DFT results

## Na8SF6 (space group R-3)
PET-MAD-S 1.6 (machine-learned potential) results
conventional cell volume (hexagonal axes, Z = 3): 694.8 Å³

## In3GaAl3Sb7 (space group R3m)
DFT (PBEsol) results
unit cell volume (hexagonal axes): 1320 Å³
number of atoms in the cell: 42

## Cu2ZnPbSe4 (space group I-42m)
DFT (PBEsol) results
volume of the unit cell (Z = 2): 375.1 Å³
volume per atom: 23.45 Å³

## La2RuAl8 (space group P4/mmm)
MACE-MPA-0 (machine-learned potential) results
unit cell volume: 223.9 Å³
number of atoms in the cell: 11
volume per atom: 20.36 Å³